First-principles data

HSE03 predicts that L12 Fe<sub>3</sub>Ga has a volume of the unit cell (Z = 1) of 51.10 Å³.

r2SCAN+rVV10 gives LiAg<sub>2</sub>TaTe<sub>4</sub> (space group I222, orthorhombic) a volume of the unit cell of 464.5 Å³, a number of atoms in the cell of 16 and a volume per atom of 29.03 Å³.

r²SCAN predicts that Na<sub>2</sub>YSbTe<sub>4</sub> (space group P2/m, monoclinic) has a volume of the unit cell of 254.8 Å³ and a number of atoms in the cell of 8.

LDA predicts that SrPd (space group Cmcm) has a volume of the unit cell of 200.6 Å³ and a number of formula units Z of 4.